First-principles data

| Crystal | Symmetry | Theory | Volume of the conventional unit cell (6 atoms) [Å³] |
|---|---|---|---|
| ScSbSe | P4/nmm | DFT (LDA) | 136.4 |